DFT (PBEsol) predicts that Ta3NbNi8 in P3m1 has a conventional cell volume of 149.5 Å³, a number of formula units Z of 1 and a volume per atom of 12.46 Å³. PET-OMAD-S (machine-learned potential) predicts that hexagonal YScCTe in #186 has a cell volume (Z = 2) of 156.8 Å³ and a volume per atom of 19.60 Å³. DFT (r2SCAN) predicts that trigonal CsMnOsO6 in #162 has a conventional cell volume of 300.3 Å³, a number of atoms in the cell of 18 and a volume per atom of 16.68 Å³. HSE06+D3(BJ) predicts that monoclinic In2Al4Se5S in #8 has a unit cell volume (24 atoms) of 594.3 Å³. DFT (PBE) predicts that RuCo3Si8 in Cmmm has a cell volume (24 atoms) of 325.5 Å³ and a volume per atom of 13.56 Å³. r2SCAN+rVV10 gives monoclinic Ni2VS3 in #11 a cell volume V (Z = 2) of 192.8 Å³ and a volume per atom of 16.07 Å³. DFT (LDA) predicts that monoclinic ZrS2 in #14 has a volume of the conventional unit cell (Z = 4) of 233.4 Å³. DFT (r2SCAN) gives orthorhombic Zr3TlS in #63 a volume of the conventional unit cell (20 atoms) of 424.8 Å³. DFT (PBE) gives rhombohedral In2GaAl2P5 in #160 a volume of the unit cell (hexagonal axes) of 690.3 Å³ and a number of formula units Z of 3. SCAN gives tetragonal ScAlN2 in #123 a unit-cell volume (4 atoms) of 40.10 Å³. DFT (PBE) gives spinel Sn3N4 in Fd-3m a cell volume of 764.4 Å³ and a number of formula units Z of 8. TM gives ZrAuIn2 in P4/mmm a cell volume V of 80.56 Å³ and a number of atoms in the cell of 4. SevenNet-l3i5 (machine-learned potential) predicts that hexagonal Cr4ZnSiC2 in #187 has a cell volume V (8 atoms) of 87.04 Å³. DFT (r2SCAN) predicts that tetragonal HgAsSb in #129 has a cell volume of 153.1 Å³ and a number of formula units Z of 2. DFT (PBEsol) predicts that defect chalcopyrite ZnGa2S4 in I-4 has a unit-cell volume (Z = 2) of 285.1 Å³. DFT (r2SCAN) predicts that cubic Ti2Ni21B6 in #225 has a unit cell volume of 1121 Å³ and a number of atoms in the cell of 116. r2SCANh gives rhombohedral TiTa2AsP6O24 in #146 a unit cell volume (hexagonal axes, Z = 6) of 2758 Å³. PET-OMat-S (machine-learned potential) predicts that tetragonal LaYSb2B2N2 in #99 has a cell volume (8 atoms) of 152.6 Å³. SevenNet-l3i5+D3(BJ) (machine-learned potential) gives hexagonal MgZnO2 in #187 a unit-cell volume of 45.36 Å³ and a number of formula units Z of 1. PET-OMAD-S (machine-learned potential) predicts that cubic Cu3PSe4 in #215 has a unit cell volume (Z = 1) of 160.2 Å³. r2SCANh gives tetragonal ZnBeGe2N4 in #111 a cell volume V (8 atoms) of 81.12 Å³. SCAN+rVV10 predicts that tetragonal CaCuTeF in #129 has a conventional cell volume (Z = 2) of 147.7 Å³. DFT (LDA) predicts that rock salt TiC has a cell volume V (Z = 4) of 77.58 Å³ and a volume per atom of 9.698 Å³. PET-OMat-S (machine-learned potential) gives orthorhombic SrIn2Al2 in #44 a conventional cell volume of 259.8 Å³ and a number of formula units Z of 2.